Within DFT (r2SCAN), Fe3Ni12Ge (space group P4/mmm) is found to have a fractional change in magnetic moment per fractional change in volume of 0.51 and a bulk modulus B of 211 GPa.

Within DFT (r2SCAN), N4 Sr3 W1 (space group Pmn21, no. 31) is found to have an electron polaron coupling constant α of 2.26, a polaron binding energy for electrons of 117 meV, a m*_pol (electron) of 2.0 m_e, a hole Fröhlich parameter α_h of 3.12, a polaronic binding energy of a hole of 162 meV and a polaronic hole mass of 4.4 m_e.

Nb4 O12 Sr3 (space group Im-3, no. 204) was studied in DFT (r2SCAN), where its ΔE_f equals -3.12 eV/atom.

Within r²SCAN+rVV10, C15H19NO4 (space group P-1, no. 2) is found to have a Bader volume averaged over C sites of 8.4 Å³, a Bader volume averaged over H sites of 5.9 Å³, a Bader volume averaged over O sites of 16.3 Å³ and a Bader volume averaged over N sites of 13.2 Å³.

low-temperature Mn4Al11 was studied in DFT (r2SCAN), where its spontaneous magnetization equals 0.12 T and its spin polarisation at the Fermi level equals 10 %.

3R-niobium diselenide was studied in r²SCAN+rVV10, where its average DOS within approximately ±0.2 eV of the Fermi level equals 0.921 states/eV per atom and its average Fermi velocity equals 2.332 10⁵ m/s.

Within hybrid DFT (HSE06), Mo2 V5 (space group I4/mmm, no. 139) (constrained to the Ta5Mo2 lattice) is found to have a min. optical phonon freq. at Γ (imag. as negative) of -130.3 cm-1.

Within DFT (r2SCAN), Nd5Co21B4 (space group P6/mmm) is found to have a Bader volume averaged over Nd sites of 17.5 Å³, a Bader volume averaged over Co sites of 12.9 Å³ and a Bader volume averaged over B sites of 8.4 Å³.

the Ti3AlC2/AlGaSb2(001) interface was studied in r²SCAN with HSE06 band edges (remark: this method failed its lab check), where its electron injection barrier equals 0.54 eV and its hole injection barrier equals 0.31 eV.

Within DFT (r2SCAN), Al1 Ga1 Ni2 Rh2 Ti2 (space group P-4m2, no. 115) (remark: metallic, and in good metals electrons carry most of the heat) is found to have a B/G of 2.66, a longitudinal wave velocity of 6.06 km s⁻¹, a transverse wave speed c_T of 3.03 km s⁻¹, a mean acoustic wave velocity of 3.40 km s⁻¹, a T_D of 427 K and a minimum lattice thermal conductivity κ_min of 1.2 W/(m K).

Cd1 Mg3 O4 (space group Cmmm, no. 65) was studied in PET-OMAD-S (machine-learned potential), where its compression modulus equals 152 GPa.

WMoO6 (space group R3m) (-1% biaxial strain in the (0001) plane) was studied in hybrid DFT (HSE06), where its computed E_g (direct) equals 3.344 eV, its ΔE vs. the undeformed cell equals 2.343 meV atom⁻¹ and its average of the two in-plane principal stresses (tension taken as positive) equals -2.481 GPa.

Within hybrid DFT (HSE06), Cu1 Lu1 O2 (space group R-3m, no. 166) (temperature: 300) is found to have a lattice thermal conductivity along the most conductive direction at 300 K from the Boltzmann transport equation with HSE06 of 34.63 W/(m K), a HSE06-BTE average κ_lat at 300 K with no isotope scattering of 27.60 W/(m K), a relative weight of the four-phonon channel in the scattering of phonons that carry heat, from HSE06-based Boltzmann transport at 300 K of 8.8 %, a phonon mean free path at 50% cumulative lattice thermal conductivity at 300 K (BTE, HSE06) of 227.9 nm, a lattice contribution to the a-axis thermal conductivity at 300 K (HSE06 + BTE) of 23.61 W/(m K) and a κ_L along b at 300 K (BTE, HSE06) of 23.61 W/(m K).

Within r²SCAN + spin-orbit coupling, free holes in Ba2 La1 O6 Ta1 (space group P21/c, no. 14) is found to have a S (600 K, doping 1e+18 cm⁻³) of 830 μV/K, a S (600 K, doping 1e+19 cm⁻³) of 632 μV/K, a S (600 K, doping 1e+20 cm⁻³) of 434 μV/K and a S (600 K, doping 1e+21 cm⁻³) of 239 μV/K.

Br6 Mg1 Sn1 (space group R-3, no. 148) (under biaxial strain of -1.5% in the (0001) plane) was studied in DFT (r2SCAN), where its min. optical phonon freq. at Γ (imag. as negative) equals 55.90 cm-1, its average ε_∞ equals 4.501 and its zero-frequency electronic refractive index (directional average) equals 2.122.

Au4 Sn1 Sr2 Zn3 (space group P-4m2, no. 115) was studied in DFT (r2SCAN), where its n(Sn 5p) per atom summed over filled states equals 3.5 and its occupied Sn 5p band centre relative to E_F equals -2.96 eV.

Cd1 S8 Zn7 (space group P3m1, no. 156) was studied in DFT (r2SCAN), where its mass density equals 4.236 g cm⁻³, its average nearest-neighbor distance equals 2.344 Å, its cell length a equals 3.841 Å, its unit cell dimension c equals 25.36 Å and its mean S-site bond distance (CN = 4) equals 2.362 Å.

Within r²SCAN+rVV10, TlSrSeI (space group R3m) is found to have a conduction-band effective mass of 1.80 m_e.

Within DFT (r2SCAN), Fe8Al4C (space group Pmm2) is found to have a ρλ product along the least favorable axis of 93.0 ×10⁻¹⁶ Ω m².

cobalt pyrovanadate (Co2V2O7) (space group P21/c, no. 14) was studied in r²SCAN+U (remark: without scattering by spins), where its r2SCAN+U phonon thermal conductivity in the a direction at 300 K from Boltzmann transport theory equals 5.15 W/(m K), its b-axis κ_L at 300 K from the phonon BTE with r2SCAN+U equals 6.08 W/(m K), its c-axis lattice thermal conductivity at 300 K from the Boltzmann transport equation with r2SCAN+U equals 5.55 W/(m K), its largest principal value of the r2SCAN+U BTE lattice thermal conductivity tensor at 300 K equals 6.08 W/(m K) and its orientation-averaged κ_ph at 300 K with all elements monoisotopic (Boltzmann transport, r2SCAN with a Hubbard U correction) equals 5.64 W/(m K).

Ag2 B2 S3 Se1 (space group P1, no. 1) (40% unlike-species pairs, P1 ordering) was studied in hybrid DFT (HSE06), where its ΔE_f equals -0.27 eV/atom.

Ba1 La2 Te4 (space group Cmcm, no. 63) was studied in r²SCAN + spin-orbit coupling, where its band gap E_g including spin-orbit coupling (r2SCAN) equals 0.91 eV.

CuIn2AsS2 (space group I-4m2) (at 300 K) was studied in DFT (r2SCAN), where its upper cut-off frequency enclosing 50% of the integrated spectral thermal conductivity κ(ω) for 100 nm grains equals 45 cm-1 and its upper cut-off frequency enclosing 90% of the integrated spectral thermal conductivity κ(ω) for 100 nm grains equals 88 cm-1.

In4 Pt1 Y1 (space group Cmcm, no. 63) was studied in DFT (r2SCAN), where its DOS(E_F) (with SOC) equals 0.23 per eV per atom.

Within DFT (r2SCAN), Pd1 Sc1 Y1 Zn1 (space group P4mm, no. 99) is found to have a Bader volume averaged over Y sites of 16.6 Å³, a Bader volume averaged over Sc sites of 11.6 Å³, a Bader volume averaged over Pd sites of 27.1 Å³ and a Bader volume averaged over Zn sites of 24.8 Å³.

Bi1 F1 Mg1 O2 (space group P4mm, no. 99) was studied in DFT (r2SCAN) (remark: without LO-TO splitting), where its highest-frequency Γ mode without LO–TO splitting equals 576 cm-1.

a film of ErMg(111) [Pm-3m] on CaAl4O7(100) [C2/c] was studied in r²SCAN+rVV10 (remark: this method failed a lab check: work of separation), where its work per unit area to separate the interface into two free surfaces equals 1.83 J/m^2.

TaNbB4 (space group Immm) was studied in DFT (r2SCAN), where its n(Ta 5d) per atom summed over filled states equals 3.9, its occupied Ta 5d band centre relative to E_F equals -4.95 eV, its n(Nb 4d) per atom summed over filled states equals 4.2, its occupied Nb 4d band centre relative to E_F equals -4.61 eV, its n(B 2p) per atom summed over filled states equals 2.5 and its occupied B 2p band centre relative to E_F equals -6.52 eV.

LaIn(AsO4)2 (space group I-4) (at 300 K) was studied in DFT (r2SCAN), where its lattice contribution to the thermal conductivity along a within one grain of size 100 nm equals 1.9 W/(m K), its intragrain lattice thermal conductivity along b for a grain size of 100 nm equals 1.9 W/(m K) and its intragrain lattice thermal conductivity along c for a grain size of 100 nm equals 1.2 W/(m K).

Ba1 Cr1 Cu1 Te3 (space group P21/m, no. 11) (absolute temperature 600 K) was studied in r²SCAN+rVV10, where its lattice thermal conductivity κ_L equals 0.92 W/(m K), its isotope-pure lattice thermal conductivity (LTC) equals 0.93 W/(m K), its κ_lat (grain size 100 nm) equals 0.77 W/(m K), its lattice thermal diffusivity equals 0.63 mm²/s, its isochoric heat capacity per unit volume equals 1.46 MJ/(m³ K) and its heat-capacity-weighted anharmonic linewidth (% of frequency) equals 6.6.

Li1 Nb1 O6 U1 (space group P21/c, no. 14) (absolute temperature 300 K) was studied in DFT (r2SCAN), where its upper cut-off frequency enclosing 50% of the integrated spectral thermal conductivity κ(ω) for 100 nm grains equals 70 cm-1 and its upper cut-off frequency enclosing 90% of the integrated spectral thermal conductivity κ(ω) for 100 nm grains equals 418 cm-1.

C on As's site next to a vacancy of As in zinc-blende AlAs (space group F-43m) was studied in hybrid DFT (HSE06), where its metastable (+2/+1) charge transition level above the VBM equals 0.78 eV, its metastable (+2/+1) charge transition level below the CBM equals 1.32 eV, its metastable (+1/0) charge transition level above the VBM equals 0.47 eV, its metastable (+1/0) charge transition level below the CBM equals 1.62 eV, its metastable (0/-1) charge transition level above the VBM equals 1.73 eV and its metastable (0/-1) charge transition level below the CBM equals 0.36 eV.